Calculated properties

sodium europium osmium hydride NaEuOsH6 (F-43m); r2SCAN; total spin moment 6.00 μB per formula unit
ZnIrF6 (R-3); r2SCAN (remark: the magnetic order is undecided); total magnetic moment 1.00 μB per formula unit
MnTe (manganese telluride) (R-3m); MS2; M_tot 0.00 μB per formula unit
SmCrO4Br (C2/m); r2SCAN+rVV10 (remark: 4f moments left out); magnetic moment 0.00 μB per formula unit
Li2SnS3 (C2/c); r2SCANh; magnetic moment 0.00 μB/formula unit
ZnSnSbAs (Cc); r2SCAN+rVV10; magnetic moment 0.00 μB/formula unit
Hf2Zr2CN3 (R-3m); PBEsol; total magnetic moment per formula unit 0.00 Bohr magnetons
lithium nickel chromium oxide LiNi2CrO4 (P2/m); r2SCAN+U (remark: the magnetic order is undecided); net magnetic moment 7.00 μB per formula unit
Co-Pt compound CoPt2 (Immm); HSE06 (remark: doubtful: the run may have ended in a false, metastable or unconverged electronic or spin state); net magnetic moment 2.92 μB/formula unit
LiThGeF7 (P1); r2SCAN; magnetic moment 0.00 μB/formula unit
MoVS3Se (P3m1); PBE+D3(BJ); magnetic moment 0.82 μB/formula unit
2H-WSeS (P63mc); r2SCAN+rVV10; total spin moment 0.00 μB/formula unit
Ca2Cu6Pt7AuO24 (P-1); r2SCAN+U (remark: the magnetic order is undecided); net magnetic moment 3.01 μB/formula unit
SrHCl (strontium hydride chloride) (P4/nmm); HSE06; total magnetic moment 0.00 μB/formula unit
nickel zinc germanide Ni15ZnGe4 (P4/mmm); r2SCAN; magnetic moment 2.67 μB/formula unit
FeSi4O4 (Cmmm); rev-vdW-DF2 (remark: another spin order may be lower); total magnetic moment 2.11 μB/formula unit
titanium chromium iron silicide Ti6CrFe14Si7 (R-3); r2SCAN; net moment per formula unit 0.00 μB
Hf-Nb-In compound Hf2NbIn (Fm-3m); r2SCAN; magnetic moment 0.00 μB/formula unit
europium palladium silicide EuPd2Si2 (I4/mmm); r2SCAN+D3 (remark: in its own antiferromagnetic order); total spin moment per formula unit 0.00 μB
GaGeTe (R-3m); rev-vdW-DF2; total magnetic moment per formula unit 0.00 Bohr magnetons
TiFeNiAl (F-43m); r2SCAN; net moment 0.00 μB/formula unit
W-Sn compound WSn2 (Fddd); r2SCAN; total magnetic moment per formula unit 0.00 μB
CaTiF6 (calcium hexafluorotitanate) (Fm-3m); r2SCAN; magnetic moment 0.00 μB per formula unit
C32H26CrN6S8 (P-1); r2SCAN+rVV10; total spin moment 2.00 μB per formula unit